First-principles data

With r2SCAN+rVV10, we obtain for Y2SiAt2 (R-3m, no. 166) a mh* (ab plane) of 0.51 m₀ and a mh* along c of 4.9 m₀.

Calculations on Cs2MnBr5 (P4/mmm) with r2SCAN+U+rVV10 yield a mh* (ab plane) of 0.84 m₀ and a mh* along c of 28 m₀.

Calculations on RbAgPuCl6 (P-31c, no. 163) with r2SCAN+rVV10 yield a mh* (ab plane) of 12 m₀.

Calculations on Cm(CN2)Cl (P21/m, no. 11) with DFT (r2SCAN) yield an a-axis hole effective mass of 0.99 m₀, a hole effective mass along [010] of 8.8 m₀ and an effective mass of holes along c* of 30 m₀.

Calculations on Cs2PtI4 (I4/mmm, no. 139) with r2SCAN+rVV10 yield a mh* (ab plane) of 6.0 m₀ and a mh* along c of 2.5 m₀.